Cu2HgSnTe2Se2 (C2, no. 5), Al-on-Sn substitution by r²SCAN+rVV10 with HSE06 band edges => (0/-1) defect level above the top of the valence band 0.04 eV, (0/-1) defect level below the bottom of the conduction band 0.33 eV
HgZn2Te3 (Cc) by r²SCAN+rVV10 => average second-order on-site IFC of Hg atoms 68 N/m, average second-order on-site IFC of Zn atoms 84 N/m, average second-order on-site IFC of Te atoms 119 N/m
Pnma Sn2S3(001) on top of C2/c CaAl4O7(100) by r²SCAN+rVV10 with HSE06 band edges => valence band step from the substrate to the film 3.33 eV, conduction band step from the substrate to the film -1.33 eV
Mg4TeSe2S (P-4m2, no. 115), (114)-oriented surface, terminated by Mg2Se over TeS by r²SCAN+rVV10 => surface formation energy 0.59 J/m^2
LiYB4 (Cmmm), (201) surface by r²SCAN => surface formation energy 1.17 J/m^2
Gd4N2S3 (C2/m, no. 12) by r²SCAN shifted to the HSE06 gap => calculated absorption onset relative to the band gap 0.87 eV, direct optical absorption onset E_onset at 10 μm⁻¹ 3.53 eV, α_direct at λ = 589 nm 0.00 per μm, ideal PCE at 0.5 μm absorber thickness (direct transitions only) 5.8 %
ScGaAl2O6 (P-3m1, no. 164) by GGA-PBEsol => formation energy per atom -2.93 eV atom⁻¹
CsK2PuCl6 (R3) by r²SCAN+rVV10 => E_hull 65 meV per atom, cohesive energy of the solid 3.79 eV atom⁻¹, crystal density 3.13 g/cm³, formation enthalpy with spin-orbit coupling -2.359 eV atom⁻¹
CuInW2O8 (C2/c, no. 15) by r²SCAN => inverse volume compressibility 132 GPa
indium(III) selenide (In2Se3) (P-3m1, no. 164) by r²SCAN+rVV10 => C11 102 GPa, C12 34.6 GPa, C13 14.3 GPa, C33 36.6 GPa, C44 9.0 GPa, C14 3.7 GPa
FrMoF4 (P4/mbm) by r²SCAN+U => EFG V_zz (Fr) 7.51 ×10²¹ V/m², η of the EFG at Fr 0.15, EFG V_zz (Mo) -9.76 ×10²¹ V/m², η of the EFG at Mo 0.00, abs(C_Q) for Mo 5.19 MHz, highest ν_NQR(Mo) 1.56 MHz
Mg2RhAu6 (C2/m, no. 12) by r²SCAN => EFG V_zz (Mg) -0.44 ×10²¹ V/m², η of the EFG at Mg 0.59, abs(C_Q) for Mg 2.13 MHz, highest ν_NQR(Mg) 0.604 MHz, EFG V_zz (Rh) -5.54 ×10²¹ V/m², η of the EFG at Rh 0.58
In2BP2As (I-4m2, no. 119) by PET-OMat-S (machine-learned potential) (remark: without LO-TO splitting) => highest phonon wavenumber at q = 0 (without LO–TO splitting) 568 1/cm
YScMn2Si2C (Cm) by r²SCAN (remark: metallic, and in good metals electrons carry most of the heat) => B/G 1.51, longitudinal elastic wave velocity (v_l) 6.43 km/s, shear-wave speed c_s 3.82 km/s, v_m 4.23 km/s, Debye characteristic temperature 505 K, amorphous limit of the lattice thermal conductivity 1.3 W/(m·K)
Nb12RuSn3 (Pmmm) by r²SCAN => formation energy per atom -0.23 eV atom⁻¹
Ti4Pd5Ag (P4/mmm, no. 123) by r²SCAN => volume per atom 15.6 Å³/atom
Rh2O3(II)-type gallium oxide, (100)-oriented surface, 7.4 Å slab by HSE => surface formation energy 1.16 J/m^2
TiCrB (C2/m, no. 12) by r²SCAN => orbital-resolved DOS at E_F for Ti 3d (eV⁻¹ per Ti atom) 0.71, orbital-resolved DOS at E_F for Cr 3d (eV⁻¹ per Cr atom) 0.72, orbital-resolved DOS at E_F for B 2p (eV⁻¹ per B atom) 0.13
Sn2GeF8 (C2/m, no. 12), CB electrons by r²SCAN with spin–orbit coupling => largest ratio of power factor to scattering time at 300 K 27 ×10¹⁰ W/(m K² s), largest ratio of power factor to scattering time at 600 K 55 ×10¹⁰ W/(m K² s), largest ratio of power factor to scattering time at 900 K 70 ×10¹⁰ W/(m K² s)
FeB-type manganese monoboride (Pnma, no. 62) by LDA (VWN) => D(E) averaged from about 0.2 eV below to about 0.2 eV above E_F 0.686 states/eV per atom, spin polarization near E_F 35.60 %, largest local magnetic moment (spin contribution) 1.793 μB
IrSF (P3m1, no. 156) by rVV10 => lowest zone-center optical phonon frequency (negative if imaginary) 221.8 1/cm
Dy3CuSiS7 (P63) by r²SCAN => r.m.s. amplitude of thermal vibration of Dy along the c-axis at T = 298 K 0.090 Å, root-mean-square displacement of dysprosium perpendicular to the c axis at 298 K 0.082 Å, r.m.s. amplitude of thermal vibration of Cu along the c-axis at T = 298 K 0.129 Å, root-mean-square displacement of copper perpendicular to the c axis at 298 K 0.087 Å, r.m.s. amplitude of thermal vibration of Si along the c-axis at T = 298 K 0.072 Å, root-mean-square displacement of silicon perpendicular to the c axis at 298 K 0.081 Å
LaSeO3H (P21/m, no. 11), at the lattice parameters of LaSeO3F by HSE => lowest zone-center optical phonon frequency (negative if imaginary) 40.50 1/cm
calcium ferrite-type CaAl2O4 (Pnma, no. 62) by r²SCAN => incompressibility 205 GPa
P-6m2 TaN(10-11) on Pnma CuSbS2(001) by r²SCAN+rVV10 => closest atomic contact across the interface 2.40 Å, interfacial dipole shift -1.05 eV
CaZr2Ni9 (R-3m, no. 166) by r²SCAN => formation energy per atom -0.28 eV atom⁻¹
BiTiNbO6 (P1, no. 1), p-type conduction by HSE06 with spin–orbit coupling => thermopower S with 1e+18 carriers/cm³ at 600 K 730 μV K⁻¹, thermopower S with 1e+19 carriers/cm³ at 600 K 532 μV K⁻¹, thermopower S with 1e+20 carriers/cm³ at 600 K 333 μV K⁻¹, thermopower S with 1e+21 carriers/cm³ at 600 K 136 μV K⁻¹
10H-silicon carbide (P3m1, no. 156), uniaxial strain ∥ [0001]: +1% by GFN1-xTB (tight binding) => strain energy per atom 1.477 meV per atom, tension-positive uniaxial stress 4.175 GPa
Pb5S4Te (R-3m, no. 166), (11-20)-plane biaxial strain: +2%, cell clamped out of plane by r²SCAN => lowest zone-center optical phonon frequency (negative if imaginary) -59.26 1/cm
LiCd2GaS4 (I-42m, no. 121) by r²SCAN => r2SCAN E_g w/o SOC 2.50 eV
Cs3YSc2Se6 (C2/m, no. 12) by r²SCAN+rVV10 => Cs 5p orbital occupancy per atom 6.0, normalized first moment of the occupied Cs 5p projected density of states about the VBM -8.63 eV, Y 4d orbital occupancy per atom 1.8, Sc 3d orbital occupancy per atom 1.6, Se 4p orbital occupancy per atom 4.9, normalized first moment of the occupied Se 4p projected density of states about the VBM -1.73 eV
Zr4InSnC2 (P-6m2) by PBEsol with spin–orbit coupling => room-temperature resistivity 20.0 micro-ohm cm